With r2SCAN+rVV10 and r2SCAN, we obtain for LiMnO4·3H2O in P63mc (remark: signs depend on the cell's orientation) a piezoelectric strain coefficient d15 of -4.6 pC/N, a piezoelectric strain coefficient d31 of 0.2 pC/N and a piezoelectric strain coefficient d33 of 1.0 pC/N.
With r2SCAN+rVV10 and r2SCAN, we obtain for ordered AlSb₀.₅P₀.₅ in P4̄m2 (remark: signs depend on the cell's orientation) a piezoelectric strain coefficient d15 of -1.4 pC/N and a piezoelectric strain coefficient d31 of -0.6 pC/N.
With r2SCAN+rVV10 and r2SCAN, we obtain for I-copper tungsten sulfide (remark: signs depend on the cell's orientation) a piezoelectric strain coefficient d14 of -3.3 pC/N and a piezoelectric strain coefficient d36 of 1.2 pC/N.
Calculations on FeSb₃P₆O₂₄ in R3 with r2SCAN+U and HSE06 (remark: signs depend on the cell's orientation) yield a piezoelectric strain coefficient d11 of 0.2 pC/N, a piezoelectric strain coefficient d14 of 1.0 pC/N, a piezoelectric strain coefficient d15 of -0.9 pC/N, a piezoelectric strain coefficient d22 of -0.1 pC/N, a piezoelectric strain coefficient d31 of 0.1 pC/N and a piezoelectric strain coefficient d33 of -0.7 pC/N.
With r2SCAN meta-GGA, we obtain for CuGeON in Pmc2₁ (remark: signs depend on the cell's orientation) a piezoelectric strain coefficient d15 of 1.0 pC/N, a piezoelectric strain coefficient d24 of -2.2 pC/N, a piezoelectric strain coefficient d31 of 0.2 pC/N, a piezoelectric strain coefficient d32 of -3.0 pC/N and a piezoelectric strain coefficient d33 of 7.8 pC/N.
With r2SCAN+U and HSE06, we obtain for CaY3Ti4O12 in P1 (remark: signs depend on the cell's orientation) a piezoelectric strain coefficient d31 of 0.3 pC/N, a piezoelectric strain coefficient d32 of 0.3 pC/N, a piezoelectric strain coefficient d33 of -1.1 pC/N, a piezoelectric strain coefficient d34 of -2.9 pC/N, a piezoelectric strain coefficient d35 of -1.4 pC/N and a piezoelectric strain coefficient d36 of -1.0 pC/N.
With r2SCAN+rVV10 and r2SCAN, we obtain for Cd5Se4S in P3m1 (remark: signs depend on the cell's orientation) a piezoelectric strain coefficient d15 of 13.2 pC/N, a piezoelectric strain coefficient d22 of -0.8 pC/N, a piezoelectric strain coefficient d31 of 4.5 pC/N and a piezoelectric strain coefficient d33 of -8.7 pC/N.
With r2SCAN+rVV10 and r2SCAN, we obtain for ZrAg₂Cs₂Te₄ in C222 (remark: signs depend on the cell's orientation) a piezoelectric strain coefficient d14 of 1.5 pC/N, a piezoelectric strain coefficient d25 of 6.4 pC/N and a piezoelectric strain coefficient d36 of 1.7 pC/N.